BaSnWN4 [I-4] was studied in HSE06 hybrid DFT, where its volume of the unit cell (Z = 2) equals 277.3 Å³.
ordered Zr0.5Ti0.5SiO4 [Immm] was studied in DFT-LDA, where its volume of the unit cell (24 atoms) equals 227.5 Å³.